{"compound": "Y2As", "space_group": "#63", "method": "r2SCAN+rVV10", "plasma energy ħω_p [eV]": 3.03, "Fermi velocity vF (rms) [×10⁵ m/s]": 3.74, "λ × ρ0 [×10⁻¹⁶ Ω m²]": 21.5, "minimum plasma frequency [eV]": 2.24, "max. plasma freq. [eV]": 3.81, "ρλ product along the best axis [×10⁻¹⁶ Ω m²]": 15.1}
{"compound": "Ba2LaAu", "space_group": "#99", "method": "r²SCAN", "plasma energy ħω_p [eV]": 2.18, "Fermi velocity vF (rms) [×10⁵ m/s]": 3.17, "λ × ρ0 [×10⁻¹⁶ Ω m²]": 36.4, "minimum plasma frequency [eV]": 1.37, "max. plasma freq. [eV]": 2.49, "ρλ product along the best axis [×10⁻¹⁶ Ω m²]": 28.6}
{"compound": "SrCaAg", "space_group": "#62", "method": "r²SCAN", "plasma energy ħω_p [eV]": 2.98, "Fermi velocity vF (rms) [×10⁵ m/s]": 4.05, "λ × ρ0 [×10⁻¹⁶ Ω m²]": 23.8, "minimum plasma frequency [eV]": 2.60, "max. plasma freq. [eV]": 3.35, "ρλ product along the best axis [×10⁻¹⁶ Ω m²]": 20.3}
{"compound": "BaHf2N3", "space_group": "#71", "method": "r²SCAN", "plasma energy ħω_p [eV]": 3.16, "Fermi velocity vF (rms) [×10⁵ m/s]": 4.73, "λ × ρ0 [×10⁻¹⁶ Ω m²]": 24.4, "minimum plasma frequency [eV]": 2.67, "max. plasma freq. [eV]": 3.46, "ρλ product along the best axis [×10⁻¹⁶ Ω m²]": 19.8}
{"compound": "Y5RhPd4", "space_group": "#123", "method": "r²SCAN", "plasma energy ħω_p [eV]": 5.38, "Fermi velocity vF (rms) [×10⁵ m/s]": 6.42, "λ × ρ0 [×10⁻¹⁶ Ω m²]": 11.6, "minimum plasma frequency [eV]": 4.64, "max. plasma freq. [eV]": 5.71, "ρλ product along the best axis [×10⁻¹⁶ Ω m²]": 10.1}
{"compound": "Y4BCl5", "space_group": "C2/m", "method": "r2SCAN+rVV10", "plasma energy ħω_p [eV]": 2.34, "Fermi velocity vF (rms) [×10⁵ m/s]": 3.81, "λ × ρ0 [×10⁻¹⁶ Ω m²]": 36.6, "minimum plasma frequency [eV]": 0.97, "max. plasma freq. [eV]": 3.70, "ρλ product along the best axis [×10⁻¹⁶ Ω m²]": 15.1}
{"compound": "La2Ni4Ga3", "space_group": "#64", "method": "r²SCAN", "plasma energy ħω_p [eV]": 2.57, "Fermi velocity vF (rms) [×10⁵ m/s]": 2.43, "λ × ρ0 [×10⁻¹⁶ Ω m²]": 20.2, "minimum plasma frequency [eV]": 2.35, "max. plasma freq. [eV]": 2.73, "ρλ product along the best axis [×10⁻¹⁶ Ω m²]": 18.5}
{"compound": "Y9Mg5Ni4", "space_group": "P4/mmm", "method": "r²SCAN", "plasma energy ħω_p [eV]": 2.40, "Fermi velocity vF (rms) [×10⁵ m/s]": 2.69, "λ × ρ0 [×10⁻¹⁶ Ω m²]": 26.1, "minimum plasma frequency [eV]": 2.06, "max. plasma freq. [eV]": 2.96, "ρλ product along the best axis [×10⁻¹⁶ Ω m²]": 18.1}
{"compound": "Rh3Al4", "space_group": "#166", "method": "r²SCAN", "plasma energy ħω_p [eV]": 5.40, "Fermi velocity vF (rms) [×10⁵ m/s]": 5.82, "λ × ρ0 [×10⁻¹⁶ Ω m²]": 10.9, "minimum plasma frequency [eV]": 4.40, "max. plasma freq. [eV]": 5.84, "ρλ product along the best axis [×10⁻¹⁶ Ω m²]": 9.09}
{"compound": "MgRhBi2", "space_group": "#164", "method": "r²SCAN", "plasma energy ħω_p [eV]": 4.71, "Fermi velocity vF (rms) [×10⁵ m/s]": 7.29, "λ × ρ0 [×10⁻¹⁶ Ω m²]": 17.2, "minimum plasma frequency [eV]": 3.31, "max. plasma freq. [eV]": 5.27, "ρλ product along the best axis [×10⁻¹⁶ Ω m²]": 13.8}
{"compound": "CoIr2Te6", "space_group": "#12", "method": "r²SCAN", "plasma energy ħω_p [eV]": 2.09, "Fermi velocity vF (rms) [×10⁵ m/s]": 3.91, "λ × ρ0 [×10⁻¹⁶ Ω m²]": 49.0, "minimum plasma frequency [eV]": 1.48, "max. plasma freq. [eV]": 2.45, "ρλ product along the best axis [×10⁻¹⁶ Ω m²]": 34.7}
{"compound": "Ni2RuInB", "space_group": "#123", "method": "r²SCAN", "plasma energy ħω_p [eV]": 2.35, "Fermi velocity vF (rms) [×10⁵ m/s]": 3.69, "λ × ρ0 [×10⁻¹⁶ Ω m²]": 34.4, "minimum plasma frequency [eV]": 2.21, "max. plasma freq. [eV]": 2.41, "ρλ product along the best axis [×10⁻¹⁶ Ω m²]": 33.5}
{"compound": "La2ScPd4Si3", "space_group": "#115", "method": "r²SCAN", "plasma energy ħω_p [eV]": 3.42, "Fermi velocity vF (rms) [×10⁵ m/s]": 3.26, "λ × ρ0 [×10⁻¹⁶ Ω m²]": 16.7, "minimum plasma frequency [eV]": 2.45, "max. plasma freq. [eV]": 3.81, "ρλ product along the best axis [×10⁻¹⁶ Ω m²]": 13.4}
{"compound": "tetragonal NiZn", "method": "r²SCAN", "plasma energy ħω_p [eV]": 6.34, "Fermi velocity vF (rms) [×10⁵ m/s]": 6.35, "λ × ρ0 [×10⁻¹⁶ Ω m²]": 8.31, "minimum plasma frequency [eV]": 5.47, "max. plasma freq. [eV]": 6.73, "ρλ product along the best axis [×10⁻¹⁶ Ω m²]": 7.07}
{"compound": "Zr2IrZn", "space_group": "#38", "method": "r²SCAN", "plasma energy ħω_p [eV]": 2.79, "Fermi velocity vF (rms) [×10⁵ m/s]": 3.08, "λ × ρ0 [×10⁻¹⁶ Ω m²]": 21.2, "minimum plasma frequency [eV]": 1.71, "max. plasma freq. [eV]": 3.75, "ρλ product along the best axis [×10⁻¹⁶ Ω m²]": 12.8}
{"compound": "Ba2BiHfO6", "space_group": "#87", "method": "r²SCAN", "plasma energy ħω_p [eV]": 2.58, "Fermi velocity vF (rms) [×10⁵ m/s]": 3.99, "λ × ρ0 [×10⁻¹⁶ Ω m²]": 30.1, "minimum plasma frequency [eV]": 2.48, "max. plasma freq. [eV]": 2.76, "ρλ product along the best axis [×10⁻¹⁶ Ω m²]": 26.3}
{"compound": "SrMgNiZn2", "space_group": "#44", "method": "r²SCAN", "plasma energy ħω_p [eV]": 5.12, "Fermi velocity vF (rms) [×10⁵ m/s]": 6.26, "λ × ρ0 [×10⁻¹⁶ Ω m²]": 12.9, "minimum plasma frequency [eV]": 4.65, "max. plasma freq. [eV]": 5.54, "ρλ product along the best axis [×10⁻¹⁶ Ω m²]": 10.7}
{"compound": "CrPt12Sn3", "space_group": "#123", "method": "r²SCAN", "plasma energy ħω_p [eV]": 2.33, "Fermi velocity vF (rms) [×10⁵ m/s]": 2.06, "λ × ρ0 [×10⁻¹⁶ Ω m²]": 22.5, "minimum plasma frequency [eV]": 1.46, "max. plasma freq. [eV]": 2.66, "ρλ product along the best axis [×10⁻¹⁶ Ω m²]": 17.4}
{"compound": "Sc4Au2In5", "space_group": "#10", "method": "r²SCAN", "plasma energy ħω_p [eV]": 3.80, "Fermi velocity vF (rms) [×10⁵ m/s]": 5.21, "λ × ρ0 [×10⁻¹⁶ Ω m²]": 18.5, "minimum plasma frequency [eV]": 2.79, "max. plasma freq. [eV]": 5.01, "ρλ product along the best axis [×10⁻¹⁶ Ω m²]": 11.1}
{"compound": "Ca8AsP5", "space_group": "#82", "method": "r²SCAN", "plasma energy ħω_p [eV]": 1.92, "Fermi velocity vF (rms) [×10⁵ m/s]": 2.01, "λ × ρ0 [×10⁻¹⁶ Ω m²]": 30.8}
{"compound": "Mn6Zn2CN", "space_group": "P4/mmm", "method": "r²SCAN", "plasma energy ħω_p [eV]": 3.11, "Fermi velocity vF (rms) [×10⁵ m/s]": 3.58, "λ × ρ0 [×10⁻¹⁶ Ω m²]": 20.0, "minimum plasma frequency [eV]": 2.62, "max. plasma freq. [eV]": 3.33, "ρλ product along the best axis [×10⁻¹⁶ Ω m²]": 17.5}
{"compound": "LaPtAgSn2", "space_group": "#129", "method": "r²SCAN", "plasma energy ħω_p [eV]": 4.68, "Fermi velocity vF (rms) [×10⁵ m/s]": 7.68, "λ × ρ0 [×10⁻¹⁶ Ω m²]": 17.7, "minimum plasma frequency [eV]": 3.58, "max. plasma freq. [eV]": 5.14, "ρλ product along the best axis [×10⁻¹⁶ Ω m²]": 14.7}
{"compound": "Ti4Ir2Zn3", "space_group": "C2/m", "method": "r²SCAN", "plasma energy ħω_p [eV]": 2.75, "Fermi velocity vF (rms) [×10⁵ m/s]": 2.50, "λ × ρ0 [×10⁻¹⁶ Ω m²]": 18.1, "minimum plasma frequency [eV]": 2.26, "max. plasma freq. [eV]": 2.98, "ρλ product along the best axis [×10⁻¹⁶ Ω m²]": 16.2}
{"compound": "Cu6Zn5Ge", "space_group": "#10", "method": "r²SCAN", "plasma energy ħω_p [eV]": 7.08, "Fermi velocity vF (rms) [×10⁵ m/s]": 10.0, "λ × ρ0 [×10⁻¹⁶ Ω m²]": 10.4, "minimum plasma frequency [eV]": 6.97, "max. plasma freq. [eV]": 7.30, "ρλ product along the best axis [×10⁻¹⁶ Ω m²]": 9.58}
{"compound": "Ba3Au4Zn2In2", "space_group": "#164", "method": "r²SCAN", "plasma energy ħω_p [eV]": 3.64, "Fermi velocity vF (rms) [×10⁵ m/s]": 5.09, "λ × ρ0 [×10⁻¹⁶ Ω m²]": 22.3, "minimum plasma frequency [eV]": 2.21, "max. plasma freq. [eV]": 4.18, "ρλ product along the best axis [×10⁻¹⁶ Ω m²]": 18.2}
{"compound": "LiPrSn", "space_group": "P63mc", "method": "r²SCAN", "plasma energy ħω_p [eV]": 1.57, "Fermi velocity vF (rms) [×10⁵ m/s]": 3.57, "λ × ρ0 [×10⁻¹⁶ Ω m²]": 77.8, "minimum plasma frequency [eV]": 1.38, "max. plasma freq. [eV]": 1.66, "ρλ product along the best axis [×10⁻¹⁶ Ω m²]": 72.7}
{"compound": "La3ZnAl", "space_group": "#63", "method": "r²SCAN", "plasma energy ħω_p [eV]": 2.97, "Fermi velocity vF (rms) [×10⁵ m/s]": 3.86, "λ × ρ0 [×10⁻¹⁶ Ω m²]": 23.1, "minimum plasma frequency [eV]": 1.90, "max. plasma freq. [eV]": 3.55, "ρλ product along the best axis [×10⁻¹⁶ Ω m²]": 16.9}
{"compound": "BaCo2Ga3", "space_group": "#63", "method": "r²SCAN", "plasma energy ħω_p [eV]": 1.76, "Fermi velocity vF (rms) [×10⁵ m/s]": 2.04, "λ × ρ0 [×10⁻¹⁶ Ω m²]": 35.8, "minimum plasma frequency [eV]": 1.31, "max. plasma freq. [eV]": 2.09, "ρλ product along the best axis [×10⁻¹⁶ Ω m²]": 26.4}
{"compound": "Mn2Ni5Zn2", "space_group": "#12", "method": "r²SCAN", "plasma energy ħω_p [eV]": 2.77, "Fermi velocity vF (rms) [×10⁵ m/s]": 2.98, "λ × ρ0 [×10⁻¹⁶ Ω m²]": 20.8, "minimum plasma frequency [eV]": 1.59, "max. plasma freq. [eV]": 3.26, "ρλ product along the best axis [×10⁻¹⁶ Ω m²]": 14.7}
{"compound": "Ca2Pd3Sn5", "space_group": "#36", "method": "r²SCAN", "plasma energy ħω_p [eV]": 3.47, "Fermi velocity vF (rms) [×10⁵ m/s]": 5.88, "λ × ρ0 [×10⁻¹⁶ Ω m²]": 25.1, "minimum plasma frequency [eV]": 2.15, "max. plasma freq. [eV]": 4.60, "ρλ product along the best axis [×10⁻¹⁶ Ω m²]": 14.8}
{"compound": "LaY3Co", "space_group": "#221", "method": "r²SCAN", "plasma energy ħω_p [eV]": 2.50, "Fermi velocity vF (rms) [×10⁵ m/s]": 2.44, "λ × ρ0 [×10⁻¹⁶ Ω m²]": 21.0}
{"compound": "ZrPt2In7", "space_group": "#139", "method": "r²SCAN", "plasma energy ħω_p [eV]": 5.04, "Fermi velocity vF (rms) [×10⁵ m/s]": 8.67, "λ × ρ0 [×10⁻¹⁶ Ω m²]": 18.2, "minimum plasma frequency [eV]": 3.32, "max. plasma freq. [eV]": 5.71, "ρλ product along the best axis [×10⁻¹⁶ Ω m²]": 14.5}